Computed values

Hf3Zr3ZnSb2 (P-62m)
functional: r2SCAN
states at the Fermi level per eV per atom of its element (Hf 5d): 0.53
states at the Fermi level per eV per atom of its element (Zr 4d): 0.65
states at the Fermi level per eV per atom of its element (Zn 3d): 0.030
states at the Fermi level per eV per atom of its element (Sb 5s): 0.005
states at the Fermi level per eV per atom of its element (Sb 5p): 0.054

FePd6Au (P4/mmm)
functional: r2SCAN
largest atomic moment: 3.56 μB
magnetisation: 0.52 T
size of the spin polarisation at Fermi level: 58 %
lead of parallel spins over the best other order: 25 meV per magnetic atom

Ti2TaMo3 (P3m1, trigonal)
functional: HSE06
density of states within about 0.4 eV of the Fermi level: 0.757 states/eV per atom

BaPb3S4 (Cmmm, orthorhombic), [010] axis strained by +1.6%, remaining dimensions unchanged
functional: PBEsol
calculated smallest direct gap: 0.814 eV